We ran DFT (LDA) on a sheet of GeBi2Te4 [R-3m] (1 layer) and found that its conduction band minimum below the vacuum level is 4.38 eV.
We ran DFT-HSE06 on the (100) face of potassium hydrogen sulfide [P2_1/m, monoclinic] (film 8.4 angstroms in thickness) and found that its conduction band minimum below the vacuum level is 1.17 eV.
When a 2D sheet of In2TeSe [R3m, rhombohedral] (2L) is calculated with PBE+D3 (remark: doubtful), the conduction band minimum below the vacuum level is 4.39 eV.
We ran DFT (LDA) on the (010) face of B3AlP2As2 [Cm, monoclinic] (film 8.5 angstroms in thickness) and found that its conduction band minimum below the vacuum level is 4.87 eV.
As measured, CuGaSe2 (I-42d) has a surface electron affinity of 4 eV. We ran DFT-PBEsol on the (110) face of chalcopyrite copper gallium selenide (film 9.8 angstroms in thickness) and found that its conduction band minimum below the vacuum level is 4.12 eV.
Experiment gives Si3N4 (amorphous) a surface electron affinity of 2 eV. We ran DFT-r2SCAN on the (0001) face of beta-silicon nitride (film 4.3 angstroms in thickness) and found that its conduction band minimum below the vacuum level is 4.34 eV.
We ran DFT-HSE06 on As on the Te site in a sheet of Sb2Se2Te (dopant: As, 14.3%) and found that its conduction band minimum below the vacuum level is 5.77 eV.
When the (11-20) face of In2PSb [R3m, rhombohedral] (film 6.7 angstroms in thickness) is calculated with DFT-PBE, the conduction band minimum below the vacuum level is 4.40 eV.
When a sheet of SnPtS2Se2 [P2/m] (1 layer) is calculated with HSE06@PBE, the conduction band minimum below the vacuum level is 4.53 eV.
In the lab, GaSe (phase not stated) shows a surface electron affinity of 3.35 eV. When a 2D sheet of beta-gallium(II) selenide [P6_3/mmc, hexagonal] (4L) is calculated with DFT (LDA), the conduction band minimum below the vacuum level is 4.34 eV.
When a sheet of GeSe is calculated with DFT-HSE06, the conduction band minimum below the vacuum level is 3.25 eV.
We ran HSE06@PBE on a sheet of WSeS [P-3m1] (3 layers) (remark: doubtful) and found that its conduction band minimum below the vacuum level is 3.27 eV.